Computed values

amorphous B41Al40Si19 oxide | r²SCAN with HSE06's shift (remark: a learned potential made the glass) | computed Tauc gap: 6.872 eV | n (λ = 633 nm): 1.550
melt-quenched amorphous tantalum yttrium titanium oxide (Y/(Ta+Y+Ti) = 0.31, Ti/(Ta+Y+Ti) = 0.05) | r²SCAN with HSE06's shift (remark: a learned potential made the glass) | computed Tauc gap: 4.893 eV | n (λ = 633 nm): 2.038
melt-quenched amorphous hafnium magnesium oxide (Mg/(Hf+Mg) = 0.33) | r²SCAN with HSE06's shift (remark: a learned potential made the glass) | computed Tauc gap: 5.49 eV | n (λ = 633 nm): 1.991
melt-quenched amorphous HfBaON (23.9 at.% Hf, 18.8 at.% Ba, 38.4 at.% O and 18.9 at.% N) | r²SCAN with HSE06's shift (remark: a learned potential made the glass) | computed Tauc gap: 3.434 eV | n (λ = 633 nm): 2.126